Compound  Space group  Case  Method  Remark  Result
Sc<sub>4</sub>O<sub>4</sub>S<sub>3</sub> (100) surface  Amm2  -  band alignment in G0W0 (on r²SCAN's bands)  a learned potential puts a cut that couldn't be used 0.09 J/m² lower  surface G₀W₀ ionisation potential (IP) 6.19 eV; surface electron affinity χ at the G_0W_0 level 3.25 eV; G0W0 hole injection barrier from silicon at the most stable surface 0.26 eV; minimum band offset relative to Si (G0W0) 0.26 eV; G0W0 conduction band offset at the most stable surface relative to silicon 1.37 eV
åkermanite (dicalcium magnesium disilicate)  -  (001) facet  band alignment in G0W0 (on r²SCAN's bands)  -  surface G₀W₀ ionisation potential (IP) 6.02 eV; EA (G0W0, most stable surface) -1.74 eV